Crystal  Space group  Case  Method  Remark  Result  measured
Ba2ZrSnO6  Fm-3m  at 2 GPa  GGA-PBEsol  -  lowest optical phonon at the zone centre (negative if imaginary) 54.66 cm⁻¹; mean lattice thermal conductivity at 300 K 7.012 W/(m K); mean lattice thermal conductivity at 300 K with a single isotope of each element 7.087 W/(m K)  -
Nb6MoPt  Pm-3, no. 200  -  r²SCAN  -  interband ε2 (0.5 eV) 103; interband ε2 (0.75 eV) 76; interband ε2 (1 eV) 71; interband ε2 (1.25 eV) 60; interband ε2 (1.5 eV) 42; interband ε2 (2 eV) 34  -
NaBe4SbO7  P63mc  electrons  HSE06 with spin–orbit coupling  -  Seebeck coefficient at 300 K (doping 1e+18 per cm³) -451 μV/K; Seebeck coefficient at 300 K (doping 1e+19 per cm³) -261 μV/K; Seebeck coefficient at 300 K (doping 1e+20 per cm³) -120 μV/K; Seebeck coefficient at 300 K (doping 1e+21 per cm³) -33 μV/K  -
VMo4  C2/m, no. 12  -  r²SCAN  -  colour CIELAB (L*) 81; colour CIELAB (a*) -1; colour CIELAB (b*) 2; colour CIELAB (C*) 2  -
YZr4Ru5  P4/mmm, no. 123  -  r²SCAN  -  bulk modulus 171 GPa  -
orthorhombic perovskite caesium calcium iodide  -  -  r²SCAN shifted to the HSE06 gap with spin–orbit coupling  -  refractive index at long wavelengths 1.85; electronic permittivity 3.42; refractive index at 589 nm 1.90; birefringence at long wavelengths 0.006; birefringence at 589 nm 0.006; Abbe number 25  -
ScHfFe2  P4/mmm, no. 123  -  r²SCAN  -  quadrupole coupling size (Hf) 1159 MHz; highest NQR line (Hf) 243 MHz; field gradient Vzz (Fe) -3.58 ×10²¹ V/m²; field gradient's asymmetry (Fe) 0.89  -
orthorhombic calcium metatantalate  -  -  r²SCAN shifted to the HSE06 gap  -  onset of direct absorption at 1 per μm 5.30 eV; theoretical onset above band gap 0.15 eV; onset of direct absorption at 10 per μm 5.49 eV; direct absorption at 589 nm 0.00 per μm; efficiency of an ideal solar cell 0.5 μm thick by direct absorption 0.0 %  -
RuPSe  P21/c, no. 14  -  r²SCAN  -  energy above hull 157 meV/atom; cohesive energy 4.61 eV/atom; density 7.12 g/cm³  density 7.14 g/cm³ (arsenopyrite type, 298 K, X-ray density)
Ag4Zn2Al5  C2/m  -  r²SCAN  -  shear modulus 44.9 GPa; Young's modulus 116 GPa; Poisson ratio 0.29; density 6.38 g/cm³; hydrostatic bulk modulus 90.5 GPa; universal anisotropy index 0.74  -
LaTiCuSi  Pmmm, no. 47  no spin  r²SCAN  -  density 5.68 g/cm³; cohesive energy 4.80 eV/atom; states at Fermi level 0.873 per eV per atom  -
Na2LiCoH6  P-3m1, no. 164  neutral interstitial O atom (O_i), 60-atom cell, from the pure elements  LDA  doubtful: it includes the strain energy of another functional's geometry  formation energy -2.9 eV  -
pyrochlore cerium(III) zirconate  -  -  r²SCAN+U  -  energy above hull 0.0 meV/atom; density 6.14 g/cm³  density 6.18 g/cm³ (pyrochlore)
ZnBe3Te4  P-43m  -  r²SCAN  -  mean linear thermal expansion at 300 K 8.7 ppm/K; mean linear thermal expansion from 300 to 1000 K 10.0 ppm/K; fully quasi harmonic thermal expansion at 300 K 9.0 ppm/K; mean Gruneisen parameter at 300 K 0.98; thermal pressure at 300 K 1.5 MPa/K; zero point swelling 0.70 % of volume  -
V5O12  C2, no. 5  -  r²SCAN+U  -  shear modulus 25.9 GPa; Young's modulus 65.9 GPa; Poisson ratio 0.27; density 3.13 g/cm³; hydrostatic bulk modulus 47.0 GPa; universal anisotropy index 0.82  -
rubidium tetrachloroferrate(III)  Pnma, no. 62  -  HSE  -  electronic permittivity 2.74; refractive index 1.66; birefringence 0.009; reflectance below the gap 0.061; electronic polarisability 15.7 Å³ per formula unit  -